| formula | symmetry | system | theory | lowest plasma energy ħω_p over all polarisations [eV] | plasma frequency anisotropy ωp,mid/ωp,max along the principal axes | reflectance (633 nm) [%] | plasmonic figure of merit −ε′/ε″ at 633 nm | L* | CIELAB red–green component |
|---|---|---|---|---|---|---|---|---|---|
| monoclinic TaSe3 (tantalum triselenide) | P2_1/m | wavelength: 633, thickness: 10 | r²SCAN | 0.47 | 0.42 | 40 | 0.00 | 70 | -1 |